- WMn$_2$ [Fd$\bar{3}$m, no. 227]: DFT (PBE) shear modulus 125 GPa, Young's modulus 329 GPa